[r²SCAN+rVV10] Cs₃CaHg₂Cl₉ (No. 164): mean Bader charge on cesium atoms = 0.89 e, mean Bader charge on calcium atoms = 1.58 e, mean Bader charge on mercury atoms = 0.98 e, mean Bader charge on chlorine atoms = -0.69 e
[r2SCAN] Zr2TiAuC (P4/mmm): Zr 4d PDOS per atom integrated over occupied states = 3.0, occupied Zr 4d band center relative to the Fermi level = -2.44 eV, Ti 3d PDOS per atom integrated over occupied states = 2.8, occupied Ti 3d band center relative to the Fermi level = -1.93 eV, Au 5d PDOS per atom integrated over occupied states = 9.5, occupied Au 5d band center relative to the Fermi level = -4.83 eV
[r2SCAN] MgRu₂Sn (No. 225): magnon energy bandwidth = 237 meV
[r2SCAN] Tm4PtGe3 (Pmm2), (001) surface (remark: on the first side of (001), next to Ge and Tm): activation barrier E_a for dissociative adsorption of N₂(g) calculated with the r2SCAN functional = 0.74 eV
[r2SCAN] La4GaAl3 (Pmm2): La 5d PDOS per atom integrated over occupied states = 2.1, occupied La 5d band center relative to the Fermi level = -1.25 eV, La 4f PDOS per atom integrated over occupied states = 0.1, occupied La 4f band center relative to the Fermi level = -0.87 eV, Ga 4s PDOS per atom integrated over occupied states = 1.1, occupied Ga 4s band center relative to the Fermi level = -5.97 eV
[HSE06] CuPtSb (No. 216): calculated bandgap = 0.00 eV
[r²SCAN shifted to the HSE06 gap] Na₂Zn₃SnP₄ (No. 8): refractive index at 589 nm normal to the bc plane = 3.17, real part of the refractive index for E ∥ b at 589 nm = 3.28, real part of the refractive index for E ∥ c at 589 nm = 3.43
[r²SCAN+rVV10] ordered Mg₀.₅Hg₀.₅Te (No. 15): EFG tensor eigenvalue V_zz for Mg = -1.41 ×10²¹ V/m², asymmetry parameter η of the Mg EFG tensor = 0.84, Mg quadrupolar coupling constant C_Q (absolute value) = 6.79 MHz, highest Mg NQR frequency = 1.84 MHz, EFG tensor eigenvalue V_zz for Te = 40.8 ×10²¹ V/m², asymmetry parameter η of the Te EFG tensor = 0.15
[r²SCAN+U] Ca₂PuRuO₆ (No. 14): Pu local moment = 3.49 μB, Ru local moment = -1.13 μB
[r²SCAN+rVV10] Mo₅Si₃(101) [I4/mcm] on a TlF(100) [Pbcm] substrate: shortest interfacial contact distance = 2.75 Å, interfacial dipole shift = 1.49 eV
[r2SCAN] ZrOSe (No. 129): r2SCAN band gap without spin-orbit coupling = 1.01 eV
[r²SCAN+U] MgNi₂TeO₆ (No. 14): maximum spin moment within an atomic sphere = 1.69 μB, energy of the most stable non-altermagnetic spin configuration with respect to the most stable altermagnetic one = -3.2 meV per magnetic atom